Crystal & Space group & Functional & Remark & Magnetic moment [μB/formula unit] \\
\hline
Fe5 Si1 & Cmmm & HSEsol & - & 12.99 \\
CsOH·4H$_{2}$O & P1 & r²SCAN & - & 0.00 \\
Cd1 Mg1 O8 V3 & P6$_{3}$mc & r²SCAN & another spin order may be lower & 3.00 \\
Pd2BeZn & P4/mmm & GGA-PBEsol & - & 0.00 \\
Li3 N6 O10 Y13 & R$\bar{3}$m & r²SCAN & - & 0.00 \\
Ba1 Bi1 Ni1 O4 & Pnma & PBE+U & - & 0.00 \\
NdCuGa3 & I4mm & HSE12 & other calculations of this phase find no net moment & 3.10 \\
Fe2CoPd3 & P2/m & WC & another spin order may be lower & 8.94 \\
H2V2O5 & C2/m & HSE & - & 2.00 \\
Ge1 N4 Si1 Zn2 & P2$_{1}$ & r2SCAN+rVV10 & - & 0.00 \\
Ni3 Pd1 Si4 & P2$_{1}$/m & r²SCAN & - & 0.00 \\
FePdCu2 & P4mm & GGA-PBEsol & another spin order may be lower & 3.01 \\
C4 Ca2 Co5 & Fmmm & GGA-PBE & - & 0.40 \\
CdMoTeO6 & P-421m & r2SCAN+U+rVV10 & - & 0.00 \\
As1 Cu4 Te3 & Cmm2 & GGA-PBEsol & - & 0.00 \\
scacchite (MnCl2) & R-3m & r2SCAN+D4 & in its own antiferromagnetic order & 0.00 \\